Calculated properties

Crystal	Space group	Method	Result
AgAuIn$_{2}$Se$_{4}$	I$\bar{4}$2m	r²SCAN+rVV10	Au–Se nearest-neighbor distance 2.59 Å; In–Se nearest-neighbor distance 2.61 Å; Ag–Se nearest-neighbor distance 2.62 Å
Na6CuCl8	I4/mmm	DFT (r2SCAN)	Cu–Cl nearest-neighbor distance 2.30 Å; Na–Cl nearest-neighbor distance 2.76 Å
BaCaCuO$_{3}$	C2/m	DFT (r2SCAN)	Cu–O nearest-neighbor distance 1.93 Å; Ca–O nearest-neighbor distance 2.38 Å; Ba–O nearest-neighbor distance 2.55 Å
Pt5InGe	P4/mmm	DFT (r2SCAN)	Pt–Ge nearest-neighbor distance 2.52 Å; Pt–In nearest-neighbor distance 2.82 Å
Ag$_{3}$SnTe$_{4}$	I$\bar{4}$2m	r²SCAN+rVV10	Ag–Te nearest-neighbor distance 2.74 Å; Sn–Te nearest-neighbor distance 2.78 Å
Ba$_{2}$FeO$_{6}$Rh	Fm$\bar{3}$m	r²SCAN+U	Rh–O nearest-neighbor distance 1.98 Å; Fe–O nearest-neighbor distance 2.03 Å; Ba–O nearest-neighbor distance 2.84 Å
CsAgBeCl4	P21/m	r²SCAN+rVV10	Be–Cl nearest-neighbor distance 2.00 Å; Ag–Cl nearest-neighbor distance 2.55 Å; Cs–Cl nearest-neighbor distance 3.35 Å
UZr2S6	P-31m	r²SCAN+rVV10	Zr–S nearest-neighbor distance 2.58 Å; U–S nearest-neighbor distance 2.68 Å
Cl$_{7}$Mg$_{2}$Rb$_{3}$	I4/mmm	r²SCAN+rVV10	Mg–Cl nearest-neighbor distance 2.47 Å; Rb–Cl nearest-neighbor distance 3.24 Å
Ca4Bi2S	I4/mmm	r²SCAN+rVV10	Ca–S nearest-neighbor distance 2.58 Å; Ca–Bi nearest-neighbor distance 3.15 Å
Sc3CoP2	Pnma	DFT (r2SCAN)	Co–P nearest-neighbor distance 2.26 Å; Sc–Co nearest-neighbor distance 2.53 Å
Ca$_{3}$Ce$_{2}$N$_{6}$U	C2/m	DFT (r2SCAN)	U–N nearest-neighbor distance 2.29 Å; Ce–N nearest-neighbor distance 2.46 Å; Ca–N nearest-neighbor distance 2.54 Å
Nb2Fe3Al	P63/mmc	DFT (r2SCAN)	shortest Fe–Fe bond length 2.36 Å; Fe–Al nearest-neighbor distance 2.49 Å; Nb–Al nearest-neighbor distance 2.86 Å
Ni12AlSb3	P4/mmm	DFT (r2SCAN)	Ni–Al nearest-neighbor distance 2.50 Å; shortest Ni–Ni bond length 2.50 Å; Ni–Sb nearest-neighbor distance 2.58 Å
Al$_{4}$Pd$_{2}$Y$_{5}$	Pbam	DFT (r2SCAN)	Pd–Al nearest-neighbor distance 2.79 Å; Y–Pd nearest-neighbor distance 2.84 Å; Y–Al nearest-neighbor distance 3.15 Å
Ge$_{4}$La$_{3}$Pt$_{2}$Rh$_{2}$	Immm	DFT (r2SCAN)	Rh–Ge nearest-neighbor distance 2.46 Å; Pt–Ge nearest-neighbor distance 2.50 Å; La–Ge nearest-neighbor distance 3.22 Å
MnO$_{7}$RuSr$_{3}$	I4mm	r²SCAN+U	Mn–O nearest-neighbor distance 1.89 Å; Ru–O nearest-neighbor distance 1.92 Å; Sr–O nearest-neighbor distance 2.42 Å
triclinic BH$_{3}$O$_{3}$	-	r²SCAN+rVV10	H–O nearest-neighbor distance 0.99 Å; B–O nearest-neighbor distance 1.37 Å
Hf$_{2}$Se$_{6}$Ti	C2/m	r²SCAN+rVV10	Ti–Se nearest-neighbor distance 2.57 Å; Hf–Se nearest-neighbor distance 2.64 Å
CCsO	I4/mmm	DFT (r2SCAN)	shortest C–C bond length 1.24 Å; C–O nearest-neighbor distance 1.29 Å; Cs–O nearest-neighbor distance 2.98 Å
AuGeOSc$_{4}$	Cmcm	DFT (r2SCAN)	Sc–O nearest-neighbor distance 2.12 Å; Sc–Au nearest-neighbor distance 2.69 Å; Sc–Ge nearest-neighbor distance 2.77 Å
Rh$_{5}$RuY$_{6}$	Cmmm	DFT (r2SCAN)	Y–Ru nearest-neighbor distance 2.94 Å; Y–Rh nearest-neighbor distance 2.95 Å
Ra2La2Mn4O11	Cmmm	r²SCAN+U	Mn–O nearest-neighbor distance 1.90 Å; La–O nearest-neighbor distance 2.56 Å; Ra–O nearest-neighbor distance 2.85 Å
CeHN$_{2}$U	P4/nmm	DFT (r2SCAN)	U–N nearest-neighbor distance 2.09 Å; Ce–H nearest-neighbor distance 2.38 Å
Mn$_{3}$Sb$_{2}$	R$\bar{3}$m	DFT (r2SCAN)	Mn–Sb nearest-neighbor distance 2.78 Å
BaSn4Te5	Immm	r²SCAN+rVV10	Sn–Te nearest-neighbor distance 3.13 Å; Ba–Te nearest-neighbor distance 3.25 Å
NiRhSb$_{2}$Ti$_{2}$	R3m	DFT (r2SCAN)	Ti–Ni nearest-neighbor distance 2.54 Å; Ni–Sb nearest-neighbor distance 2.57 Å; Ti–Rh nearest-neighbor distance 2.60 Å
AgNa$_{2}$NpO$_{6}$	C2/m	DFT (r2SCAN)	Np–O nearest-neighbor distance 1.84 Å; Ag–O nearest-neighbor distance 1.99 Å; Na–O nearest-neighbor distance 2.29 Å
Y2RuIrZn	Imm2	DFT (r2SCAN)	Ru–Ir nearest-neighbor distance 2.55 Å; Ru–Zn nearest-neighbor distance 2.62 Å; Y–Ru nearest-neighbor distance 2.89 Å
Br$_{3}$ClMnRb$_{2}$	Ama2	r²SCAN+U+rVV10	Mn–Cl nearest-neighbor distance 2.37 Å; Mn–Br nearest-neighbor distance 2.52 Å; Rb–Br nearest-neighbor distance 3.28 Å
Pd$_{5}$Y$_{3}$	Cmcm	DFT (r2SCAN)	shortest Pd–Pd bond length 2.76 Å; Y–Pd nearest-neighbor distance 2.79 Å
B$_{2}$Co$_{2}$Y	I4/mmm	DFT (r2SCAN)	Co–B nearest-neighbor distance 1.98 Å; Y–B nearest-neighbor distance 2.89 Å